| Crystal | Symmetry | Theory | Magnetization M [μ_B/atom] |
|---|---|---|---|
| potassium vanadium technetium oxide (KVTcO₅) | P2₁/m | r²SCAN+U | 0.0 |
| rubidium thorium fluoride (Rb₂ThF₆) | P-62m | DFT-HSE06 | 0.0 |
| Os₂MnCa₄LiO₁₂ | P2₁/c | r²SCAN+U | 0.0 |
| CaHf3Se6Cl2 | R-3m | DFT-r2SCAN | 0.0 |
| Sc-Ga compound ScGa₂ | Imma | DFT-r2SCAN | 0.0 |
| calcium arsenide (CaAs) | P-62m | r²SCAN+rVV10 | 0.0 |
| TiCoBe2 | R-3m | DFT-r2SCAN | 0.3 |
| TlPt₄As₄P₂ | C2/c | DFT-r2SCAN | 0.0 |